Computed values

L12 VRh3
functional: DFT (r2SCAN)
calculated density: 11.11 g/cc
signed distance to the hull of all other phases (positive above): 9 meV per atom
E_coh: 5.66 eV/atom
DOS at the Fermi level: 0.52 per eV per atom

rhombohedral Pd4Al3Si (R3)
functional: DFT (r2SCAN)
calculated density: 7.81 g/cc
signed distance to the hull of all other phases (positive above): 3 meV per atom
E_coh: 4.80 eV/atom
DOS at the Fermi level: 0.20 per eV per atom